r2SCAN shifted to the HSE06 gap predicts that Y$_{3}$RuO$_{6}$ (R$\bar{3}$) has a refractive index at 589 nm (across c) of 2.29 and a refractive index at 589 nm (along c) of 2.14. r2SCAN shifted to the HSE06 gap gives CuAu-ordered Ga2AsP (P-4m2) a refractive index at 589 nm (across c) of 3.54 and a refractive index at 589 nm (along c) of 3.55. r2SCAN+rVV10 shifted to the HSE06 gap gives C$_{7}$H$_{8}$O$_{2}$S$_{2}$ (P2$_{1}$/c) a refractive index at 589 nm (at 7° from c) of 1.82, a refractive index at 589 nm (nearly perpendicular to the bc plane) of 1.91 and a refractive index at 589 nm (along b) of 1.99. r2SCAN+rVV10 shifted to the HSE06 gap predicts that BS (P$\bar{3}$m1) has a refractive index at 589 nm (across c) of 2.60 and a refractive index at 589 nm (along c) of 2.17. r2SCAN shifted to the HSE06 gap + spin-orbit coupling predicts that Rb$_{2}$YBiTe$_{4}$ (P2/m) has a refractive index at 589 nm (nearly perpendicular to the ab plane) of 3.18, a refractive index at 589 nm (along b) of 3.92 and a refractive index at 589 nm (at 7° from a) of 4.15. r2SCAN+rVV10 shifted to the HSE06 gap gives TlHCl$_{2}$ (I4/mcm) a refractive index at 589 nm (across c) of 2.04 and a refractive index at 589 nm (along c) of 1.97. r2SCAN+rVV10 shifted to the HSE06 gap gives Cs$_{4}$CdP$_{2}$ (R$\bar{3}$m) a refractive index at 589 nm (across c) of 2.60 and a refractive index at 589 nm (along c) of 3.23. r2SCAN shifted to the HSE06 gap gives SrMnS$_{2}$ (Cmcm) a refractive index at 589 nm (along a) of 2.40, a refractive index at 589 nm (along b) of 2.41 and a refractive index at 589 nm (along c) of 2.34. r2SCAN+rVV10 shifted to the HSE06 gap gives alpha-ammonium dinitramide ((NH$_{4}$)(N$_{3}$O$_{4}$)) a refractive index at 589 nm (along b) of 1.56, a refractive index at 589 nm (at 25° from c) of 1.79 and a refractive index at 589 nm (at 15° from a) of 1.97. r2SCAN shifted to the HSE06 gap predicts that monoclinic HfO$_{2}$ has a refractive index at 589 nm (at 9° from c) of 2.05, a refractive index at 589 nm (along b) of 2.11 and a refractive index at 589 nm (nearly perpendicular to the bc plane) of 2.12. Experimentally, HfO2 (monoclinic, P21/c) has a refractive index of 1.88 (film, at 630 nm, sputtered 120 min, 410 nm thick, spectrophotometry). r2SCAN+rVV10 shifted to the HSE06 gap gives C4H11Br2N (Pnma) a refractive index at 589 nm (along a) of 1.81, a refractive index at 589 nm (along b) of 1.65 and a refractive index at 589 nm (along c) of 1.66. r2SCAN+rVV10 shifted to the HSE06 gap gives Rb2AuSb (Cmcm) a refractive index at 589 nm (along a) of 2.87, a refractive index at 589 nm (along b) of 3.81 and a refractive index at 589 nm (along c) of 3.63.